[DFT-r2SCAN] Zr4HfScGe4 (P4/m): bulk modulus = 126 GPa
[r2SCAN+U+rVV10] PdMnBr6 (C2/m): electron mass within layers = 0.62 m_e, electron density of states mass = 1.5 m_e, effective density of conduction states at 300 K = 4.5e+19 per cm³, distance to the next conduction band of its spin = 0.27 eV, hole mass = 2.1 m_e, hole mass within layers = 1.4 m_e
[DFT-r2SCAN] AuMg2Ca (Cmcm): shear modulus = 23.0 GPa, Young's modulus = 59.3 GPa, Poisson ratio = 0.29, density = 4.97 g/cm³, hydrostatic bulk modulus = 46.4 GPa, universal anisotropy index = 0.81
[r2SCAN shifted to the HSE06 gap] zircon-type HfSiO4: refractive index at long wavelengths = 1.86, electronic permittivity = 3.46, refractive index at 589 nm = 1.88, birefringence at long wavelengths = 0.052, birefringence at 589 nm = 0.054, Abbe number = 62 [experiment: HfSiO4 (phase not stated): electronic permittivity 3.8]
[r2SCAN+D3(BJ)] AgNCO (P21/m), 2D form, thickness 1 layer: cleavage energy = 0.68 J/m²
[DFT-r2SCAN] CrSmS3 (Pnma), at 300 kelvin: lattice thermal conductivity = 4.4 W/(m K), isotopically pure lattice thermal conductivity = 4.5 W/(m K), lattice thermal conductivity in 100 nm grains = 3.1 W/(m K), lattice thermal diffusivity = 2.2 mm²/s, isochoric heat capacity = 1.99 MJ/(m³ K), heat capacity weighted anharmonic linewidth percent of frequency = 1.2
[r2SCAN+rVV10] CsCl-type CsBr (Pm-3m): mean Bader basin volume (Cs) = 36.5 Å³, mean Bader basin volume (Br) = 40.8 Å³
[TM] CoV (Pm-3m): density of states within about 0.2 eV of the Fermi level = 0.706 states/eV per atom, mean Fermi velocity = 2.825 10⁵ m/s, spin polarisation near the Fermi level = 67.26 %, largest spin moment on one atom = 1.330 μB
[r2SCAN+rVV10 with HSE06 band edges] I-42d SiO2(001) on R-3c AlF3(01-12): valence offset (film less substrate) = 1.64 eV, conduction offset (film less substrate) = -1.28 eV
[r2SCAN+U] FeMnMg30O32 (P4/mmm): magnetisation = 0.019 T
[r2SCAN+rVV10] amorphous Si73H16B11 at 2.262 g/cm³ (remark: a learned potential made the glass; this method failed its lab check; its conductivities tend to be low): Allen-Feldman thermal conductivity at 300 K = 0.670 W/(m K), thermal diffusivity at 300 K = 0.368 mm²/s
[DD-RSH-CAM] C8H20Cu2I2N4S4 (P-1), at 2 GPa: computed band gap = 4.54 eV